Computed values

- Co2 Re1 Si2 W1 in No. 36: DFT-r2SCAN volume of the conventional unit cell (24 atoms) 282.2 Å³